DFT results

MoPt2GeSi2 [Pmc2_1] by r²SCAN => average partial charge on molybdenum by Bader partitioning 0.42 e, average partial charge on platinum by Bader partitioning -0.96 e, average partial charge on germanium by Bader partitioning 0.48 e, average partial charge on silicon by Bader partitioning 0.51 e
WF6 (tungsten(VI) fluoride) [Pnma] by r²SCAN+rVV10 => ΔHf -2.92 eV atom⁻¹; vs lab value: WF6 (phase not stated): formation enthalpy -418.2 kcal/mol, or -2.591 eV/atom (solid, referred to 298 K, above its melting point)
FeCo2Ni [I-4m2], (001) in-plane biaxial strain of +1.6% by GGA-PBEsol => M_orb for the most magnetic atomic species 0.050 μ_B, ΔE vs. the undeformed cell 3.921 meV per atom, half-trace of the in-plane stress tensor (compression negative) 3.818 GPa
Nb2Pt3S8 [Pbam] by r²SCAN => computed direct gap Eg^dir 0.80 eV, computed band-gap energy (incl. SOC) 0.55 eV
Ta6AlGaP [P-6], in the unit cell of Zr6AlGaP by rev-vdW-DF2 => average DOS within approximately ±0.2 eV of the Fermi level 0.662 states/eV per atom
TiNbMnRh [P4mm] by r²SCAN => Rh 4d orbital occupancy per atom 8.3, rhodium 4d band centre (filled states only, Fermi level at zero) -3.33 eV
BaSr2AlO4F [I4/mcm], at T = 300 K by r²SCAN => 50% quantile of the κL-weighted phonon frequency distribution 64 cm⁻¹, 90% quantile of the κL-weighted phonon frequency distribution 284 cm⁻¹
ZrCuZn3 [P2_1/m] by r²SCAN => bulk modulus 115 GPa
CaTcCl6 [C2/m] by r²SCAN+rVV10 => principal EFG component Vzz at the Ca site -2.72 ×10²¹ V/m², EFG asymmetry parameter η at the Ca site 0.05, magnitude of CQ(Ca) 2.69 MHz, maximum calcium nuclear quadrupole resonance (NQR) frequency 0.575 MHz, principal EFG component Vzz at the Tc site -1.38 ×10²¹ V/m², EFG asymmetry parameter η at the Tc site 0.05
Sc3PdAg2 [P4/mmm] by r²SCAN (remark: metallic, and in good metals electrons carry most of the heat) => electronic heat conductivity λe at 300 K by the Wiedemann–Franz–Lorenz law 35 W/m·K, Pugh ratio (K/G) 2.96, vl 4.65 km s⁻¹, transverse elastic wave velocity vt 2.25 km s⁻¹, average speed of sound 2.52 km s⁻¹, θD 281 K, minimum lattice thermal conductivity 0.71 W/m·K
La2SeSTe4 [Amm2], sheet, 1 layer by LDA (remark: doubtful: the differences between the cells may be largely numerical noise or rounding) => WF 5.12 eV
BaHgMnCl4 [P2_1/m] by r²SCAN+U+rVV10 => ΔHf -1.82 eV atom⁻¹